EuAl2S4 [Cccm]
functional: time-dependent r²SCAN
main EELS peak energy (TDDFT): 18.0 eV